With r²SCAN, we obtain for RhLa3O7 (Cmcm, orthorhombic) a η_OER of 0.48 V, a reaction free energy of the OH* → O* step of 1.64 eV, a ΔG_OH* of -0.04 eV and an absolute difference between 1.6 eV and the free energy change of the OH-to-O step of 0.04 eV.